Formula  Symmetry  Theory  Remark  Result
half-Heusler ScNiSb  -  DFT-r2SCAN  -  conventional cell volume 224.4 Å³; number of atoms in the cell 12
ScGa11Ge6O30  #1  MACE-MPA-0 (machine-learned potential)  -  conventional cell volume (Z = 1) 555.6 Å³; volume per atom 11.57 Å³
ScPt2In  #119  DFT-r2SCAN  -  conventional cell volume (Z = 2) 139.0 Å³
RhAlI6  #5  SevenNet-0+D3(BJ) (machine-learned potential)  -  volume of the unit cell (16 atoms) 526.8 Å³
tellurium dioxide  #26  rVV10  -  unit-cell volume (24 atoms) 380.7 Å³
Zr2SnGeO8  I-42m  rigid-ion Morse (force field)  -  unit-cell volume 262.9 Å³; number of formula units Z 2
LaSc6AlN8  C2/m  DFT-r2SCAN  -  unit-cell volume 386.2 Å³; number of formula units Z 2; volume per atom 12.07 Å³
Mn2Fe4CdSn  #166  DFT-PBE  -  cell volume (hexagonal axes) 334.8 Å³; number of formula units Z 3; volume per atom 13.95 Å³
Ta4CN3  P63/mmc  DFT-PBEsol  -  unit cell volume 171.2 Å³; number of formula units Z 2
Ti2MoAlC2  #186  DFT-PBE  -  volume of the conventional unit cell (12 atoms) 149.7 Å³
SrFe2Se4  #87  r2SCAN+rVV10  -  cell volume (14 atoms) 345.5 Å³
Ba3OSe2  #164  OFR2  -  cell volume V (6 atoms) 177.3 Å³
K2Cu3Se3  #189  DFT-r2SCAN  -  unit-cell volume (8 atoms) 215.8 Å³
GaAl3AsSb3  #156  DFT-PBEsol  -  cell volume V (8 atoms) 221.4 Å³
Hf5ZrMnZn5  Imm2  DFT-PBEsol  -  unit cell volume 409.0 Å³; number of atoms in the cell 24
Sc10Tl4O3  #139  DFT-r2SCAN  -  unit cell volume (Z = 2) 634.8 Å³
AlSi3As4  #212  DFT-HSE06  -  unit cell volume (64 atoms) 1505 Å³
MgCd2STe2  #44  DFT-PBE  -  cell volume (12 atoms) 379.2 Å³
AlSc2In  #123  DFT-PBEsol  -  volume of the conventional unit cell (4 atoms) 81.10 Å³
MoPt2-type VPt2  Immm  r2SCAN0  -  unit cell volume 88.20 Å³; number of atoms in the cell 6
sodium hexachloropalladate(IV)  #148  SevenNet-0+D3(BJ) (machine-learned potential)  -  volume of the conventional unit cell (hexagonal axes, 27 atoms) 611.4 Å³
NaLaFeTaO6  #216  DFT-PBEsol  doubtful  cell volume 483.6 Å³; number of formula units Z 4
LaTa2Ru3  #123  DFT-r2SCAN  -  unit cell volume (Z = 1) 107.6 Å³
CsRbKIrBr6  F-43m  DFT-r2SCAN  -  conventional cell volume 1392 Å³; number of atoms in the cell 40; volume per atom 34.80 Å³